Calculated properties

r2SCAN+rVV10 gives the Cd(i) defect in rhombohedral ordered Hg0.2Cd0.8S (No. 160) (remark: with one Hg atom pushed out of its site, with the framework broken) a binding energy of a single interstitial Cd atom of -0.92 eV.